1. CuNiPt$_{2}$O$_{6}$ (Cmmm): HSE06 calculated least direct gap 2.25 eV, calculated band gap with spin-orbit coupling 2.24 eV